First-principles data

crystal	space group	case	theory	remark	result
Sr2Bi	I4/mmm	-	r2SCAN+rVV10	may be too low, without LO-TO splitting	max. phonon frequency 151 cm^-1
Ce(OH)2F	P21/m	-	r2SCAN+U	-	H 1s PDOS per atom integrated over occupied states 0.3; occupied H 1s band centre relative to the VBM -7.79 eV; F 2p PDOS per atom integrated over occupied states 5.5; occupied F 2p band centre relative to the VBM -5.78 eV
Zr2FeNiIr2Al2	P-4m2	-	DFT-r2SCAN	-	nearest-neighbour Fe–Al distance 2.68 angstrom; nearest-neighbour Ir–Al distance 2.68 angstrom; nearest-neighbour Zr–Fe distance 2.70 angstrom; nearest-neighbour Zr–Ir distance 2.70 angstrom; nearest-neighbour Zr–Ni distance 2.70 angstrom
Ba2RhPtGa	P4/nmm	-	DFT-r2SCAN	-	plasma frequency 2.22 eV; √⟨v_F²⟩ 3.17 ×10⁵ m/s; resistivity–mean free path product (ρλ) 39.9 ×10⁻¹⁶ Ω m²; minimum plasma frequency 1.18 eV; ħω_p (max) 2.58 eV; ρλ product along the best axis 32.9 ×10⁻¹⁶ Ω m²
P63/m Ti3Se4(10-10)/Fm-3m AgBr(110) interface	-	-	r2SCAN+rVV10	this method failed a lab check: work of separation	ideal work of separation 1.07 J m⁻²
cubic antiperovskite Ca3GeO	Pm-3m	(001) biaxial strain, ε = +2%	WC	-	energy relative to the unstrained structure 6.915 meV per atom; half-trace of the in-plane stress tensor (compression negative) 2.673 GPa
ZnAlPSe	R3m	O replacing P (O_P)	r2SCAN with HSE06 band edges	-	(+1/−1) defect level above the top of the valence band 1.79 eV; (+1/−1) defect level below the bottom of the conduction band 1.12 eV
Fe3Co2	C2/c	-	DFT-r2SCAN	-	Fe-site bond length averaged over the 12 nearest neighbours 2.408 angstrom
Pd5Pt6Cu	Immm	-	DFT-r2SCAN	-	N(EF) with SOC 1.53 per eV per atom
Mn2CuSnS4	I-42m	-	DFT-PBEsol	-	E_f -0.40 eV/atom
Heusler MgNi2Sb	-	-	DFT-PBEsol	-	E_f -0.27 eV/atom
Ag3VSe3S	R3m	at 300 K	r2SCAN+rVV10	-	lattice contribution to the thermal conductivity along a within one grain of size 100 nm 0.72 W/mK; single-grain lattice thermal conductivity κl (b axis, 100 nm grain) 0.72 W/mK; lattice contribution to the thermal conductivity along c within one grain of size 100 nm 0.88 W/mK
orthorhombic Ca2Si	-	-	r2SCAN+rVV10	-	magnetization M 0.00 μB per atom
Cu3(PO4)F3	R3	-	DFT-r2SCAN	-	incompressibility 44 GPa
Pd8Sn2Se	C2/m	-	DFT-r2SCAN	-	Re(ε) at 633 nm -5.9; imaginary permittivity ε″ at 633 nm 20
Na2Co3O6	C2/m	-	r2SCAN+U	-	nearest-neighbour Co–O distance 1.88 angstrom; nearest-neighbour Na–O distance 2.34 angstrom